Calculated properties

According to AMSET without the carriers' screening of phonons (r²SCAN's bands fitted to HSE06's, with spin-orbit coupling), AgZnInTe3 [C2221] (temperature: 600, bands: hse06, carriers: electrons, doping: 19) has a Fröhlich scattering fraction for electrons in the impurity-free crystal at 600 K of 94 %, a polar optical phonon scattering rate of electrons in the pure crystal at 600 K of 35.6 per ps and a thermoelectric power from AMSET for 10¹⁹ electrons/cm³ at 600 K of -126 μV K⁻¹.